Calculated properties

crystal & symmetry & case & functional & remark & result & observed \\
\hline
Y3InN & P63/mmc & - & r2SCAN & - & colour CIELAB (L*) 72; colour CIELAB (a*) 2; colour CIELAB (b*) 4; colour CIELAB (C*) 4 & - \\
Y2GeRuO8 & No. 5 & 99Ru Mössbauer spectroscopy & r2SCAN & - & isomer shift against Ru metal (Ru) 0.33 mm/s; quadrupole coupling (Ru) 1.04 mm/s; field gradient Vzz (Ru) 13.5 ×10²¹ V/m²; field gradient's asymmetry (Ru) 0.16 & - \\
In2AgCu2Pd3 & No. 160 & - & r2SCAN & - & density of states within about 0.2 eV of the Fermi level 0.344 states/eV per atom & - \\
Si4N2O5 glass & - & C substitutional on O (C_O), mean over sites & HSE06 & this method failed its lab check in oxides; a learned potential made the glass; HSE06 spreads holes too much in silica & transition level above valence band (-1/-2) 4.03 eV; transition level below conduction band (-1/-2) 1.42 eV; transition level above valence band (+1/-1) 2.24 eV; transition level below conduction band (+1/-1) 3.22 eV & - \\
Pb2Rb2Te2S & No. 12 & - & r²SCAN+rVV10 shifted to the HSE06 gap & - & refractive index at 589 nm (nearly perpendicular to the ab plane) 2.89; refractive index at 589 nm (at 4° from a) 3.73; refractive index at 589 nm (along b) 3.97 & - \\
alpha-GaGeTe & - & - & r²SCAN+rVV10 & - & energy above hull 0.0 meV/atom; cohesive energy 3.48 eV/atom; density 5.40 g/cm³; formation energy with spin-orbit coupling -0.275 eV/atom & density 5.3 g/cm³ (rhombohedral, directly measured, below X-ray density) \\
glassy Hf$_{0.69}$Si$_{0.31}$O$_x$ & - & - & r²SCAN+rVV10 & a learned potential made the glass; this method failed its lab check; its conductivities tend to be low & Allen-Feldman thermal conductivity at 300 K 0.670 W/(m K); thermal diffusivity at 300 K 0.293 mm²/s & - \\
Pt3Zr2Mg2 & No. 160 & - & r2SCAN & - & colour CIELAB (L*) 76; colour CIELAB (a*) -1; colour CIELAB (b*) 3; colour CIELAB (C*) 3 & - \\
CrTiC2 & No. 194 & - & r2SCAN & - & states at the Fermi level per eV per atom of its element (Ti 3d) 0.11; states at the Fermi level per eV per atom of its element (Cr 3d) 0.16; states at the Fermi level per eV per atom of its element (C 2p) 0.028 & - \\
In3Rh9Y3Si2 & No. 189 & - & r2SCAN & - & width of hyperbolic range 0.00 eV; mean interband ε2 from 800 to 2500 nm 36 & - \\
GaFe3Ge2 & No. 191 & - & r2SCAN & - & mean phonon frequency (Fe) 237 cm-1; mean phonon frequency (Ga) 164 cm-1; mean phonon frequency (Ge) 165 cm-1 & - \\
K5Nb(CN)8 & I-4 & - & r2SCAN & signs depend on the cell's orientation & second-harmonic coefficient (d31) 0.61 pm/V; second-harmonic coefficient (d14) -0.12 pm/V & - \\
Pt6Ba2BP & No. 166 & - & r2SCAN & - & states at Fermi level with spin-orbit coupling 0.37 per eV per atom & - \\
Hf9C6Sb2 & No. 12 & - & r2SCAN & - & density 11.55 g/cm³; energy above competing phases 36 meV/atom; cohesive energy 7.27 eV/atom; states at Fermi level 0.33 per eV per atom & - \\
(001)-oriented Ba2GeO4 surface & No. 139 & 12.9 Å film & HSEsol & doubtful: it includes the strain energy of another functional's geometry & surface energy 0.37 J/m2 & - \\
Li8ThSe6 & R-3 & - & r2SCAN & - & shear modulus 22.7 GPa; Young's modulus 56.6 GPa; Poisson ratio 0.25; density 4.11 g/cm³; hydrostatic bulk modulus 37.0 GPa; universal anisotropy index 0.19 & - \\